DFT results

Compound, Symmetry, Theory, Computed bandgap [eV]
tetragonal Ba4Cd4Ge3Si, No. 107, HSE06, 0.00